Simulation summary

Crystal & Space group & Method & Assured DOS mass m_d* for electrons from HSE06 [m_0] & Minimum vertical separation between the two lowest conduction bands near the CBM (HSE06, up to 5 eV) [eV] & Limited electron density-of-states effective mass (HSE06) [m_0] \\
\hline
LiBeSb & P63mc & HSE & 2.45 & 0.06 & 2.45 \\